DFT results

compound; symmetry; functional; volume of the unit cell [Å³]; number of atoms in the cell
La3Pt3Ga8; C2/m, no. 12; r2SCAN meta-GGA; 548.5; 28